DFT results

Li2NiW2O8 (P-1) was studied in r2SCAN+U, where its vibrational free energy (50 K) equals 74 meV/atom, its vibrational free energy (100 K) equals 73 meV/atom, its vibrational free energy (200 K) equals 65 meV/atom, its vibrational free energy (298 K) equals 51 meV/atom, its vibrational free energy (600 K) equals -28 meV/atom and its vibrational free energy (1000 K) equals -186 meV/atom. Within r2SCAN, NdTm3S6 (P21/m) is found to have a vibrational free energy (50 K) of 34 meV/atom, a vibrational free energy (100 K) of 31 meV/atom, a vibrational free energy (200 K) of 13 meV/atom, a vibrational free energy (298 K) of -15 meV/atom, a vibrational free energy (600 K) of -144 meV/atom and a vibrational free energy (1000 K) of -374 meV/atom. Within r2SCAN+rVV10, Hg3CdTe4 (Pmn21) is found to have a vibrational free energy (50 K) of 13 meV/atom, a vibrational free energy (200 K) of -36 meV/atom, a vibrational free energy (298 K) of -86 meV/atom, a vibrational free energy (600 K) of -282 meV/atom and a vibrational free energy (1000 K) of -603 meV/atom. Ti(SO3)2 (P21/c) was studied in r2SCAN+U, where its vibrational free energy (50 K) equals 82 meV/atom, its vibrational free energy (100 K) equals 80 meV/atom, its vibrational free energy (200 K) equals 71 meV/atom, its vibrational free energy (298 K) equals 55 meV/atom, its vibrational free energy (600 K) equals -25 meV/atom and its vibrational free energy (1000 K) equals -185 meV/atom. Within r2SCAN, scandium digermanide (Cmcm) is found to have a vibrational free energy (50 K) of 30 meV/atom, a vibrational free energy (100 K) of 27 meV/atom, a vibrational free energy (200 K) of 9 meV/atom, a vibrational free energy (298 K) of -21 meV/atom, a vibrational free energy (600 K) of -153 meV/atom and a vibrational free energy (1000 K) of -389 meV/atom. Within r2SCAN, RbSb(SO4)F2 (Pna21) is found to have a vibrational free energy (50 K) of 69 meV/atom, a vibrational free energy (100 K) of 65 meV/atom, a vibrational free energy (200 K) of 49 meV/atom, a vibrational free energy (298 K) of 25 meV/atom, a vibrational free energy (600 K) of -83 meV/atom and a vibrational free energy (1000 K) of -281 meV/atom. rock-salt YP (Fm-3m) was studied in r2SCAN, where its vibrational free energy (50 K) equals 38 meV/atom, its vibrational free energy (100 K) equals 36 meV/atom, its vibrational free energy (200 K) equals 21 meV/atom, its vibrational free energy (298 K) equals -3 meV/atom, its vibrational free energy (600 K) equals -120 meV/atom and its vibrational free energy (1000 K) equals -334 meV/atom. Within r2SCAN, MgAgP (F-43m) is found to have a vibrational free energy (50 K) of 32 meV/atom, a vibrational free energy (100 K) of 27 meV/atom, a vibrational free energy (200 K) of 7 meV/atom, a vibrational free energy (298 K) of -24 meV/atom, a vibrational free energy (600 K) of -161 meV/atom and a vibrational free energy (1000 K) of -401 meV/atom. Ba5Ir2O10 (C2221) was studied in r2SCAN, where its vibrational free energy (50 K) equals 48 meV/atom, its vibrational free energy (100 K) equals 44 meV/atom, its vibrational free energy (200 K) equals 28 meV/atom, its vibrational free energy (298 K) equals 3 meV/atom, its vibrational free energy (600 K) equals -114 meV/atom and its vibrational free energy (1000 K) equals -326 meV/atom. CsAuCl4 (C2/c) was studied in r2SCAN+rVV10, where its vibrational free energy (50 K) equals 25 meV/atom, its vibrational free energy (100 K) equals 17 meV/atom, its vibrational free energy (200 K) equals -11 meV/atom, its vibrational free energy (298 K) equals -51 meV/atom, its vibrational free energy (600 K) equals -214 meV/atom and its vibrational free energy (1000 K) equals -491 meV/atom. Within r2SCAN+rVV10, WMoTe4 (P-6m2) is found to have a vibrational free energy (50 K) of 28 meV/atom, a vibrational free energy (100 K) of 23 meV/atom, a vibrational free energy (200 K) of 2 meV/atom, a vibrational free energy (298 K) of -30 meV/atom, a vibrational free energy (600 K) of -172 meV/atom and a vibrational free energy (1000 K) of -421 meV/atom. Sr3Zn2P4 (C2/m) was studied in r2SCAN, where its vibrational free energy (50 K) equals 32 meV/atom, its vibrational free energy (100 K) equals 28 meV/atom, its vibrational free energy (200 K) equals 9 meV/atom, its vibrational free energy (298 K) equals -20 meV/atom, its vibrational free energy (600 K) equals -154 meV/atom and its vibrational free energy (1000 K) equals -389 meV/atom.